Computed values

Task: estimate the PBE+D3(BJ) result for a sheet of tetragonal Fe2SSe in #99 (3-layer-thick film) (remark: doubtful).
Answer: cleavage energy 0.54 J m-2